DFT results

- In3Al2AsSb4 in R3m: r2SCAN meta-GGA lowest zone-centre optic mode frequency (negative when imaginary) 29.12 1/cm
- rhombohedral ordered Ga₀.₅Al₀.₅P in R3m, #160: DFT (PBEsol) lowest zone-centre optic mode frequency (negative when imaginary) 89.78 1/cm
- rhombohedral InCu₂Sb in R3̄m, #166: HSE06 hybrid DFT (remark: doubtful: it relaxed to a cell whose proportions differ from the given one's by over 8%) lowest zone-centre optic mode frequency (negative when imaginary) 58.74 1/cm
- monoclinic Ba₂SrPbSe₄ in P2/m, #10: DFT-LDA lowest zone-centre optic mode frequency (negative when imaginary) 47.42 1/cm
- 8H-zinc monosulfide, -3.6% biaxial strain in (101̄0), no Poisson relaxation: DFT (PBEsol) lowest zone-centre optic mode frequency (negative when imaginary) 30.25 1/cm
- tetragonal FeNi₅ in P4/mmm, #123: HSEsol lowest zone-centre optic mode frequency (negative when imaginary) 101.5 1/cm
- trigonal ordered In₀.₂₅Ga₀.₇₅Te₀.₇₅S₀.₂₅ in P3m1, #156, biaxial ε_∥ = +1%, (0001) plane: rVV10 lowest zone-centre optic mode frequency (negative when imaginary) 17.41 1/cm
- BSbO4 in F-43m: DFT (PBEsol) lowest zone-centre optic mode frequency (negative when imaginary) -195.4 1/cm, average ε_∞ 2.843, n_∞ (orientational average) 1.686, n_e − n_o 0.000
- hexagonal BaNiCu in P6̄m2, #187: SG4 lowest zone-centre optic mode frequency (negative when imaginary) 92.07 1/cm
- tetragonal TiNbAu in P4/nmm, #129, ε_[100] = +1.6%, uniaxial: DFT (PBEsol) lowest zone-centre optic mode frequency (negative when imaginary) 81.66 1/cm
- monoclinic Mg₄SnZnO₆ in C2/m, #12: DFT (PBEsol) lowest zone-centre optic mode frequency (negative when imaginary) -84.37 1/cm, average ε_∞ 5.384, n_∞ (orientational average) 2.320
- monoclinic ordered GaP₀.₈Sb₀.₂ in Cm, #8, lattice fixed to that of Ga₅As₄Sb: MACE-MPA-0 (machine-learned potential) lowest zone-centre optic mode frequency (negative when imaginary) 65.91 1/cm
- InMnGaF6 in P312, -3% biaxial strain in the (0001) plane: HSE06 hybrid DFT lowest zone-centre optic mode frequency (negative when imaginary) 48.27 1/cm
- cubic CuIrGa₂ in Fm3̄m, #225: DFT (PBEsol) lowest zone-centre optic mode frequency (negative when imaginary) 96.90 1/cm
- cubic MgAg₄Sn in F4̄3m, #216, lattice fixed to that of MgCu₄Sn: DFT (PBEsol) lowest zone-centre optic mode frequency (negative when imaginary) -108.2 1/cm
- cubic ZrMnCoGe in F4̄3m, #216, biaxial ε_∥ = +3%, (001) plane: SevenNet-0 (machine-learned potential) lowest zone-centre optic mode frequency (negative when imaginary) 79.08 1/cm